[DFT-r2SCAN] SrLaRh2In4 in Amm2: formation energy per atom = -0.69 eV per atom
[revPBE+D3] chalcopyrite GaCuS2: elastic stiffness c33 = 116 GPa, elastic stiffness c44 = 49.4 GPa, elastic stiffness c66 = 50.2 GPa
[DFT-r2SCAN] RbTlF4 in Pbcm (remark: has imaginary modes): static dielectric constant κ = 8.7
[DFT (LDA)] GaZn2HgBa in Imm2, orthorhombic, at 2 GPa: density of electronic states g(E) within roughly 0.2 eV on either side of the Fermi level = 0.572 states/eV per atom
[r²SCAN+rVV10] HfPu2Tl3Se6 in C2/m, monoclinic: cell volume per atom = 28.4 A^3/atom
[r²SCAN+SOC] ReSr2LiO6 in I4/m, tetragonal, free holes: thermopower S with 1e+18 carriers/cm³ at 600 K = 843 uV/K, thermopower S with 1e+19 carriers/cm³ at 600 K = 644 uV/K, thermopower S with 1e+20 carriers/cm³ at 600 K = 446 uV/K, thermopower S with 1e+21 carriers/cm³ at 600 K = 249 uV/K
[DFT-r2SCAN] MoW2Ta in Immm, orthorhombic: shear elastic modulus = 127 GPa, elastic modulus (E) = 331 GPa, negative ratio of transverse to axial strain = 0.30, crystal density = 16.5 g/cm³, bulk modulus = 280 GPa, universal anisotropy index A^U = 0.15
[DFT-r2SCAN] AlCoLa in C2/m, monoclinic: Re εr at 633 nm wavelength = 4.3, dielectric loss factor ε″ at 633 nm wavelength = 19